Compound	Space group	Method	Result
WMoS2Se2	Pm	rev-vdW-DF2	unit cell volume 235.0 Å³; number of formula units Z 2
orthorhombic Sb2Se3	Pnma	rev-vdW-DF2	volume of the conventional unit cell (Z = 4) 547.4 Å³
Ta₃Mo₂WB₆	C2	HISS	cell volume V (Z = 2) 253.7 Å³
Ba₃Fe₂O₆	I4/mmm	rigid-ion Morse (force field)	cell volume V 343.3 Å³; number of atoms in the cell 22
Ba₃Ag₂In₃	Cmcm	r2SCAN	volume of the unit cell (32 atoms) 1047 Å³
Li₂RaSiSe₄	I4̄2m	HISS	cell volume V (Z = 2) 415.2 Å³
CuO	Pm3̄m	r²SCAN+U	unit-cell volume (Z = 3) 59.52 Å³
LaWB₄	Cmmm	r2SCAN	volume of the conventional unit cell 278.5 Å³; number of atoms in the cell 24; volume per atom 11.60 Å³
TeSe	F4̄3m	revPBE+D3(BJ)	unit-cell volume 292.5 Å³; number of atoms in the cell 8; volume per atom 36.56 Å³
Ba₂MgTi₃O₉	P4/mmm	r²SCAN+rVV10	unit cell volume (Z = 1) 180.9 Å³
TiNbMoPd	P4mm	r2SCAN	cell volume V (Z = 1) 64.64 Å³
NbN	I4₁md	LDA	unit cell volume (8 atoms) 85.60 Å³; volume per atom 10.70 Å³
Li₂CdSnSe₄	I4̄2m	PBEsol	unit cell volume (16 atoms) 408.3 Å³
Ni2SnSb	P-6m2	r2SCAN	unit cell volume 68.00 Å³; number of formula units Z 1
Cd4HgTeSSe3	Pm	PBEsol	unit-cell volume (20 atoms) 575.3 Å³
LaAcO2Te	Cmcm	HSE06	volume of the unit cell (Z = 4) 468.8 Å³
Ge₂VO₆	C2/c	r²SCAN+U	unit-cell volume 453.2 Å³; number of formula units Z 4; volume per atom 12.59 Å³
SrSn2P2	R-3m	r²SCAN+rVV10	cell volume (hexagonal axes) 386.8 Å³; number of formula units Z 3; volume per atom 25.79 Å³
In4GaBi5	I-4m2	PBE	cell volume V (20 atoms) 777.7 Å³; volume per atom 38.88 Å³
MoMn₂Al₅	I4/mmm	r2SCAN	unit cell volume 226.3 Å³; number of formula units Z 2
Y₂AgO₂	I4/mmm	PBEsol	unit cell volume (10 atoms) 177.0 Å³; volume per atom 17.70 Å³
ZrSi₃S₈	P3̄m1	rVV10	cell volume 238.5 Å³; number of formula units Z 1
TaNbW₄Mo₁₀	P4/mmm	PBEsol	cell volume V 250.0 Å³; number of atoms in the cell 16; volume per atom 15.63 Å³
NiAu₂F₁₂	R3̄	r²SCAN+rVV10	cell volume V (hexagonal axes, 45 atoms) 557.1 Å³